Formula; Space group; System; Theory; Computed largest eigenvalue gap in the neighborhood of the Fermi level [eV]; Computed energy separation between the highest filled and lowest empty states [eV]; net spin magnetisation per cell [Bohr magnetons]; Highest spin magnetic moment among all atomic sites [Bohr magnetons]; Pairwise interaction energy ΔE_int (positive = repulsive) [eV]
GaLuB2O5N; P1, No. 1; close pair; hybrid DFT (HSE06); 2.539; 2.539; 2; 0.563; -0.174